[r2SCAN meta-GGA] Cu2NiSbS4 (I-42m): total magnetic moment = 0.00 μB per formula unit
[DFT (PBE)] MnNiO2 (P4/mmm) (remark: another spin order may be lower): total magnetic moment = 6.21 μB per formula unit
[DFT (PBE)] BaFe9As2P3 (P63/mmc) (remark: another spin order may be lower): total magnetic moment = 11.45 μB per formula unit
[r2SCAN meta-GGA] Al3NbO6 (R3m): total magnetic moment = 0.00 μB per formula unit
[r2SCAN meta-GGA] Ni7Pt24Bi (Pm-3m) (remark: the magnetic order is undecided): total magnetic moment = 5.10 μB per formula unit
[r2SCAN meta-GGA] MnNi6AlH2 (Fm-3m): total magnetic moment = 5.26 μB per formula unit
[HSE06 hybrid DFT] Tl4V2O7 (thallium pyrovanadate) (P-3m1): total magnetic moment = 0.00 μB per formula unit
[r2SCAN meta-GGA] WCo3B2 (R-3m): total magnetic moment = 0.00 μB per formula unit
[r2SCAN meta-GGA] YAgF4 (P3): total magnetic moment = 0.00 μB per formula unit
[r2SCAN meta-GGA] Hf2CN (R-3m): total magnetic moment = 0.00 μB per formula unit
[r2SCAN meta-GGA] CsCuCdS2 (I-4m2): total magnetic moment = 0.00 μB per formula unit
[r2SCAN meta-GGA] KInCl3 (P312): total magnetic moment = 0.00 μB per formula unit
[r2SCAN meta-GGA] Zr2Ru6B (Fm-3m): total magnetic moment = 0.00 μB per formula unit
[DFT (PBEsol)] FeRu2Ir8 (Cm) (remark: not the ground state): total magnetic moment = 2.12 μB per formula unit
[r2SCAN meta-GGA] Mn5Co3Sb4 (P-43m): total magnetic moment = 20.24 μB per formula unit
[optB86b-vdW] 3R-Nb2CS2: total magnetic moment = 0.00 μB per formula unit
[r2SCAN meta-GGA] Fe3Mo5N8 (C2/m): total magnetic moment = 0.00 μB per formula unit
[HSE06 hybrid DFT] Fe2CuAlC (P4/mmm) (remark: another spin order may be lower): total magnetic moment = 4.85 μB per formula unit
[PW91] Fe2CoPt3Ni2 (Pmmm) (remark: another spin order may be lower): total magnetic moment = 10.21 μB per formula unit
[DFT (PBE)] ilmenite-type manganese metastannate: total magnetic moment = 0.00 μB per formula unit
[HSEsol] CaCdS2 (P3m1): total magnetic moment = 0.00 μB per formula unit
[r2SCAN meta-GGA] Zr5Sn3H (P6_3/mcm): total magnetic moment = 0.00 μB per formula unit
[HSE06 hybrid DFT] Fe5CoRh2 (I4/mmm): total magnetic moment = 19.27 μB per formula unit
[optB88-vdW] Bi2RuVO6 (P4/mmm) (remark: another spin order may be lower): total magnetic moment = 0.61 μB per formula unit